DFT results

Compound	Space group	Case	Method	Remark	Result	experimental value
PtSnSe	Pca21	interstitial H	DD-RSH-CAM	-	(0/+1) thermodynamic transition level above the valence band edge 0.46 eV; (0/+1) thermodynamic transition level below the conduction band edge 0.00 eV	-
CaTeO3	Pnma, #62	-	r2SCAN	-	hull distance 31 meV per atom; cohesive energy of the solid 4.68 eV per atom; mass density 4.74 g/cc; formation energy per atom including spin-orbit coupling -2.093 eV per atom	CaTeO3 (phase not stated): formation enthalpy = -1123 kJ/mol, or -2.328 eV/atom
MnNp2Cl8	C2/m	-	HSE06	-	calculated bandgap energy 3.36 eV	-
tetragonal Ba2Nb5O9(001)/cubic LiCl(100)	-	-	r2SCAN+rVV10	-	shortest film–substrate distance 2.07 Å; interfacial dipole energy -0.61 eV	-
Nb4LaNaO12	I4/mmm, #139	-	r2SCAN+rVV10	-	mass density 4.96 g/cc; energy relative to competing phases 42 meV per atom; cohesive energy of the solid 6.74 eV per atom	-
MgGeO3	C2/m, #12	-	PET-MAD-S 1.6 (machine-learned potential)	-	softest optical mode frequency at q = 0 (negative if unstable) 108.1 cm-1; directionally averaged lattice thermal conductivity κL at 300 K 21.01 W/mK; mean κ_lat of the monoisotopic crystal at T = 300 K 21.86 W/mK	-
AgPd2Y8	C2/m, #12	-	r2SCAN	-	yttrium 4d occupation number per atom 2.0; Y 4d-band center vs. EF (occupied states) -1.27 eV; palladium 4d occupation number per atom 9.2; Pd 4d-band center vs. EF (occupied states) -3.42 eV; silver 4d occupation number per atom 9.7; Ag 4d-band center vs. EF (occupied states) -5.15 eV	-
AlIn4P4As	R3m, #160	-	PET-OMAD-S+D3(BJ) (machine-learned potential)	-	softest optical mode frequency at q = 0 (negative if unstable) 33.43 cm-1	-
TcNa2O4	Fd-3m, #227	-	r2SCAN	-	Tc–O nearest-neighbor distance 1.77 Å; Na–O nearest-neighbor distance 2.38 Å	-
IrRhFe6	P4/mmm, #123	-	r2SCAN	-	real part of the dielectric constant at a wavelength of 633 nm 0.47; ε″(633 nm) 25	-
a-Al2O3 with a crystalline Cr3Ir overlayer	-	-	r2SCAN with HSE06 band edges	a learned potential made the glass; doubtful	p-type SBH 3.85 eV	-
AgAuCl6	P312, #149	pressure: 1.5 GPa	HSE06	-	calculated lowest direct bandgap 1.218 eV	-
Ni(111) in contact with PbF2(111)	-	-	r2SCAN+rVV10	-	film–substrate separation 2.04 Å	-
CdGeO3 ilmenite	R-3	(0001) surface, ending in Cd over 3 O, from the bulk band edges	HSE06	-	surface EA 3.09 eV	-
Cs2B12H12	Fm-3, #202	-	r2SCAN	-	average on-site force constant of Cs 26 N/m; average on-site force constant of B 443 N/m; average on-site force constant of H 149 N/m	-
h-BN	P63/mmc, #194	holes in the valence band	PBEsol on HSE06 bands	-	drift mobility μd at T = 300 K 78 cm²/(V s); density-of-states-weighted mobility at 300 K 1600 cm²/(V s); diffusion coefficient D at 300 K 2.0 cm²/s; momentum scattering time (300 K) 73 fs; acoustic phonon contribution to resistivity (to the nearest 5%) 35; conductivity effective mass at 300 K 1.6 m_e	-
AuPdV	Pmmm, #47	+1% uniaxial strain parallel to [001]	PBEsol	-	density of states within about 0.2 eV of the Fermi energy 0.764 states/eV per atom; total energy per atom referenced to zero strain 0.968 meV per atom; uniaxial stress (+ tensile, − compressive) 2.150 GPa	-
tetragonal Cu3YBa2O6	-	temp. 600 K	r2SCAN	-	frequency ω at which the normalized cumulative κL of 100 nm grains reaches 50% 91 cm-1; frequency ω at which the normalized cumulative κL of 100 nm grains reaches 90% 344 cm-1	-
monoclinic HfS3(001)/orthorhombic V2MoO8(010) heterojunction	-	-	r2SCAN+rVV10 with HSE06 band edges	-	hole barrier from HfS3 into V2MoO8 0.69 eV; electron barrier from V2MoO8 into HfS3 0.68 eV	-
SnAl2S4	Cccm, #66	(010) surface plane, terminated by a half layer of Sn over S, from the bulk band edges	HSE06	-	surface EA 3.10 eV	-
hP12-WB2	P63/mmc, #194	-	LDA	-	density of states within about 0.4 eV of the Fermi energy 0.272 states/eV per atom	-
Ir2LaGe2	I4/mmm, #139	-	r2SCAN	-	real part of the dielectric constant at a wavelength of 633 nm 7.5; ε″(633 nm) 16	-
Co11Dy3B4	P6/mmm, #191	-	r2SCAN	-	hull distance 36 meV per atom; mass density 9.28 g/cc; non-4f contribution to the total magnetic moment 10.36 μB per formula unit	-
C12H34N2Nd2O26P4	P-1, #2	-	r2SCAN+rVV10	-	nitrogen 2p occupation number per atom 3.1; occupied N 2p band center relative to the valence band maximum -6.49 eV; hydrogen 1s occupation number per atom 0.5; occupied H 1s band center relative to the valence band maximum -5.67 eV; neodymium 5d occupation number per atom 1.1; occupied Nd 5d band center relative to the valence band maximum -3.71 eV	-